[rVV10] Pt2TeSSe2 in C2/m, #12 (remark: doubtful: the cell and its end members may not have kept one structure): energy relative to the composition-weighted average of PtSSe and PtTeSe in their P2/m forms = 25.39 meV atom⁻¹